First-principles data

## AlAsO3 in R-3
r2SCAN+rVV10 results
electron effective mass: 1.50 m0

## MoPt3 in P63/mmc, hexagonal
HSE06 results
density of states within about 0.4 eV of the Fermi energy: 0.507 states/eV per atom
highest zone-center phonon frequency of the computed cell: 203.5 cm⁻¹

## Pb4Lu2O7 in P21, monoclinic
r2SCAN results
bulk elastic modulus: 28 GPa

## BiMnTeO6 in P21/c, monoclinic
r2SCAN+U results
ρ_calc: 6.88 g/cm^3
formation energy with respect to competing phases: -20 meV atom⁻¹

## Ba2Y3Sn4 in P21/c, monoclinic
r2SCAN results
magnetic moment per atom: 0.10 Bohr magnetons per atom

## ZnIn5 in Cmmm
r2SCAN results
ρ_calc: 7.18 g/cm^3

## Ca2AuO2Cl in R-3m
r2SCAN + SOC results
energy separation of the spin-split valence bands: 0.00 meV
linear spin-splitting coefficient for holes: 0.00 eV Å
conduction-band spin splitting: 0.00 meV
spin-splitting coefficient αCB: 0.00 eV Å

## Sr2PdZn6 in P-3m1, trigonal
r2SCAN results
bare conduction-electron plasma energy Ep: 4.74 eV
lowest bare plasma energy over all polarisations: 4.33 eV
lowest plasmon energy: 10.68 eV
plasmonic quality factor −ε1/ε2 at 633 nm: 1.0
opaque-surface solar absorptance α_sol: 26 %
T_vis of a 10 nm film: 28 %

## Rb2LiErCl6 in Fm-3m, cubic
r2SCAN+rVV10 results
mean atoms-in-molecules (AIM) charge on Rb: 0.89 e
mean atoms-in-molecules (AIM) charge on Li: 0.91 e
mean atoms-in-molecules (AIM) charge on Er: 2.11 e
mean atoms-in-molecules (AIM) charge on Cl: -0.80 e

## Ba4AuO in P21/m, monoclinic
r2SCAN results
elastic stiffness C46: 3.1 GPa

## Sc2H2IBr3 in P3m1
PET-MAD-S 1.6+D3(BJ) (machine-learned potential) results
C44: 9.08 GPa
Poisson's ratio (Hill): 0.237

## K3Lu(PO4)2 (potassium lutetium double phosphate) in P21/m, monoclinic
r2SCAN results
density-of-states mass of conduction electrons: 0.51 m0
electron effective density of states (Nc) at room temperature: 9.1e+18 per cm³
gap to the next-higher conduction band: 0.64 eV
effective mass (holes): 10 m0
valence-band density-of-states effective mass: 16 m0
NV (300 K): 1.6e+21 per cm³